## Ti2Cu2La2Ra2O11 (No. 123)
r2SCAN meta-GGA results
magnetic moment: 0.00 μB/formula unit

## FeCoNi3 (R3m)
r2SCAN meta-GGA results
remark: another spin order may be lower
magnetic moment: 6.82 μB/formula unit

## copper metavanadate (No. 2)
rev-vdW-DF2+U results
magnetic moment: 1.00 μB/formula unit

## NbTeOF7 (No. 8)
r2SCAN+rVV10 results
magnetic moment: 0.00 μB/formula unit

## AgNaI2 (No. 129)
r2SCAN meta-GGA results
magnetic moment: 0.00 μB/formula unit

## Hg2Cs (No. 74)
r2SCAN+rVV10 results
magnetic moment: 0.00 μB/formula unit

## RuCa35N12Te18 (No. 1)
r2SCAN+rVV10 results
remark: the magnetic order is undecided
magnetic moment: 2.00 μB/formula unit

## rutile CrO2 (P42/mnm)
DFT (PBEsol) results
magnetic moment: 2.00 μB/formula unit

## Co2SbO6 (No. 162)
r2SCAN-L results
magnetic moment: 1.00 μB/formula unit

## Ta2FeRh9 (P4/mmm)
r2SCAN meta-GGA results
magnetic moment: 4.0 μB/formula unit

## AlTaO4 (Pbcn)
r2SCAN meta-GGA results
magnetic moment: 0.00 μB/formula unit

## Zr12Ca7BaO32 (No. 8)
r2SCAN meta-GGA results
magnetic moment: 0.00 μB/formula unit

## SnBe2SiAs4 (No. 82)
r2SCAN+rVV10 results
magnetic moment: 0.00 μB/formula unit

## RuCu2NaCl8 (No. 2)
r2SCAN+U+rVV10 results
magnetic moment: 0.00 μB/formula unit

## lead bismuth oxybromide (No. 129)
r2SCAN+rVV10 results
magnetic moment: 0.06 μB/formula unit

## Mn6S4SeTe (No. 8)
DFT (PBEsol) results
remark: not the ground state
magnetic moment: 27.78 μB/formula unit